Calculated properties

| formula | symmetry | case | theory | result |
|---|---|---|---|---|
| Ti6PdBi2 | P-62m | - | r2SCAN | heat of formation -0.2 eV/atom |
| NiCu3 | P-6m2 | - | r2SCAN | bare conduction-electron plasma energy E_p 6.75 eV; minimum unscreened plasma energy over polarizations 6.05 eV; lowest bulk plasmon energy 13.06 eV; −Re(ε)/Im(ε) at a wavelength of 633 nm 0.72; solar absorptance at zero transmittance 28 %; visible light transmittance of a 10 nm film 27 % |
| Fe6Co | R-3m | - | PBEsol | mean spin polarization of the phonon-limited electrical conductivity 34 %; maximum current spin polarization in any direction (electron–phonon scattering only) 34 %; abs(mean current spin polarization), e–ph scattering only 34 %; ρ_el-ph (T = 300 K, lowest-resistivity direction) 6.71 μΩ cm |
| Tc2P3 | - | (100) surface slab, ~10 Å thick, outermost P replaced by Sb | r2SCAN | WF 4.6 eV |